Simulation summary

| Compound | Symmetry | System | Functional | Remark | Result | measured |
|---|---|---|---|---|---|---|
| amorphous Ta–Si–Ti–O (19 at.% Ta, 7.2 at.% Si, 3.9 at.% Ti and 69.8 at.% O) | - | - | r²SCAN | a learned potential made the glass | static dielectric constant 14.6 | - |
| AgH3NI | P21/m | - | r2SCAN+D3(BJ) | - | calculated band gap 2.47 eV | - |
| ZrP2 | Pnma | - | r2SCAN+SOC | The undoped crystal's own electrons and holes change the coefficient by 10 μV/K or more up to 10²¹ per cm³ at 300 K, up to 10²¹ at 600 K and up to 10²¹ at 900 K, and the second set's often at heavier doping and lower temperature too. Those values, of which some even have their sign reversed, hang on the overlap, and on giving electrons and holes the same relaxation time. r2SCAN can close a real gap. HSE06 gives these bands no gap | undoped conductivity over relaxation time (c, 600 K) 49 ×10¹⁸ per Ω m s; undoped conductivity over relaxation time (c, 900 K) 51 ×10¹⁸ per Ω m s | - |
| La2Mg4RhAu | Amm2 | - | r²SCAN | - | calculated band gap with spin-orbit coupling 0.00 eV | - |
| TlCr5Se8 | C2/m | - | r²SCAN | - | effective density of valence states at 300 K 5.6e+19 per cm³; distance to the next valence band of its spin 0.11 eV; distance to the valence top of the other spin 0.31 eV | - |
| Ta2Si | I4/mcm | uniaxial ε_[100] = +2.4%, ε_⊥ = 0 | r²SCAN | - | calculated band gap 0.00 eV | unstrained Ta2Si (I4/mcm): band gap 0 eV (metallic, no gap) |
| FeNiZn2 | P4/mmm | - | r²SCAN | - | field gradient Vzz (Zn) -2.47 ×10²¹ V/m²; field gradient's asymmetry (Zn) 0.00; quadrupole coupling size (Zn) 7.28 MHz; highest NQR line (Zn) 2.18 MHz | - |
| BaTiPt | P4/nmm | - | r²SCAN | - | interband ε2 (0.5 eV) 20; interband ε2 (0.75 eV) 17; interband ε2 (1 eV) 15; interband ε2 (1.25 eV) 21; interband ε2 (1.5 eV) 18; interband ε2 (2 eV) 13 | - |